{"compound": "alpha-magnesium pyrovanadate", "method": "derived from HSE06, and from the study of self-trapping (r²SCAN, with the carrier's self-interaction removed), with any spin-orbit correction", "calculated E_g (incl. any SOC shift) − small electron polaron level depth [eV]": 3.01}
{"compound": "Na₄V₂O₇", "space_group": "P2₁2₁2₁, No. 19", "method": "derived from HSE06, and from the study of self-trapping (r²SCAN, with the carrier's self-interaction removed), with any spin-orbit correction", "calculated E_g (incl. any SOC shift) − small electron polaron level depth [eV]": 3.17}